At the r²SCAN level, IrFeAs4 (space group P2/m) shows a net spin moment of 0.00 Bohr magnetons per atom. At the MACE-MPA-0 (machine-learned potential) level, Co4Ag3Si4 (space group I-43m) shows an E_f of -0.08 eV/atom. According to r2SCAN+rVV10, BaSrIrSi (space group R3m) has a magnitude of the Sr quadrupole coupling constant of 26.0 MHz, a highest-frequency Sr NQR line of 4.34 MHz, a Si-site Vzz of 4.02 ×10²¹ V/m² and an asymmetry parameter η of the Si EFG tensor of 0.00. At the r2SCAN+rVV10 level, I4/mmm Ba2ZrS4(001) on Pnma Ca2Si(001) shows a work per unit area to separate the interface into two free surfaces of 0.889 J m-2 and a shortest interfacial contact distance of 2.75 Å. According to r²SCAN, Zn substituting for Al in TiRuRhAl (space group F-43m) (1 in 8) has an average DOS within approximately ±0.4 eV of the Fermi level of 0.232 states/eV per atom. According to r²SCAN, ScMgCsF6 (space group Imma) has an energy separation ΔE to the next valence band of 0.00 eV. At the r²SCAN level, N on O's site next to N on O's site in beta-Ga2O3 (space group C2/m) shows a metastable (1+/2+) thermodynamic transition level above the valence band edge of 1.50 eV, a metastable (0/1+) thermodynamic transition level above the valence band edge of 0.47 eV and a metastable (2−/1−) thermodynamic transition level above the valence band edge of 2.34 eV. At the r²SCAN level, In2AuBaGe (space group I4mm) shows a shear modulus G of 26.3 GPa, a Young's modulus of 68.2 GPa, a Poisson's ratio σ of 0.30, a crystal density of 8.14 g/cm³, a hydrostatic bulk modulus of 56.1 GPa and an AU of 0.31. At the PBEsol level, NiPt2Ti (space group P4/mmm) shows a lowest zone-center optical phonon frequency (negative if imaginary) of 94.09 cm^-1. At the r2SCAN+U+rVV10 shifted to the HSE06 gap level, VLiRbCl6 (space group P312) shows an index of refraction at 589 nm for light polarized perpendicular to the c-axis of 1.94 and a refractive index along the c axis at 589 nm of 1.90. According to r2SCAN + spin-orbit coupling, ScCuSrTe3 (space group P2_1/m) has a valence-band spin splitting of 0.00 meV, a valence-band spin-splitting constant of 0.00 eV Å, a magnitude of the conduction-band spin splitting of 0.00 meV and a spin-splitting parameter α of the conduction band of 0.00 eV Å. At the r2SCAN+U, with HSE06's ε∞ level, Ta2NiMg2O8 (space group C2/c) shows a maximum zone-center phonon frequency with LO-TO splitting of 865 cm^-1.